DFT results

According to PBEsol+DMFT, cubic VZn3 (Pm-3m) has a Sommerfeld coefficient of 7.228 mJ/(mol K²).

At the PBEsol+DMFT level, tetragonal CuFe4Sc5 (P4/mmm) shows a Sommerfeld coefficient of 49.08 mJ/(mol K²).

At the PBEsol+DMFT level, TiCrP (P-62m) (+1.6% biaxial strain in the (0001) plane) shows a Sommerfeld coefficient of 4.641 mJ/(mol K²).

According to PBEsol+DMFT, tetragonal CoIr3Mg4Sn4 (I-42m) has a Sommerfeld coefficient of 17.32 mJ/(mol K²).

At the PBEsol+DMFT level, trigonal Hf3N6VZr2 (P3m1) shows a Sommerfeld coefficient of 24.22 mJ/(mol K²).

According to PBEsol+DMFT, monoclinic ReSe3TeV (Pm) (-3% biaxial strain parallel to (001), zero out-of-plane strain) has a Sommerfeld coefficient of 4.722 mJ/(mol K²).

At the PBEsol+DMFT level, tetragonal AlNiRh2 (P4/mmm) shows a Sommerfeld coefficient of 12.496 mJ/(mol K²).

According to PBEsol+DMFT, tetragonal TaTi3 (I4/mmm) has a Sommerfeld coefficient of 17.708 mJ/(mol K²).